First-principles data

* rhombohedral GaS (No. 166): HSE06+D3 conventional cell volume (hexagonal axes, 12 atoms) 265.0 Å³
* tetragonal NH4IBr2 (No. 111): HSE06+D3 conventional cell volume (8 atoms) 159.4 Å³
* tetragonal AgPd5Cd2 (No. 139): r2SCAN meta-GGA conventional cell volume 260.3 Å³, number of formula units Z 2, volume per atom 16.27 Å³
* rhombohedral Ca3VO4 (No. 166): r2SCAN+U conventional cell volume (hexagonal axes, Z = 3) 303.6 Å³
* cubic ordered In0.75Ga0.25P (No. 215): AM05 conventional cell volume 195.5 Å³, number of atoms in the cell 8
* monoclinic Pb2Sn2STe3 (No. 12): PET-MAD-S 1.6 (machine-learned potential) conventional cell volume 507.4 Å³, number of atoms in the cell 16
* monoclinic InVF4 (No. 15): r2SCAN+U conventional cell volume 354.5 Å³, number of formula units Z 4
* orthorhombic LiMg2Si (No. 63): DFT (PBE) conventional cell volume 328.3 Å³, number of atoms in the cell 16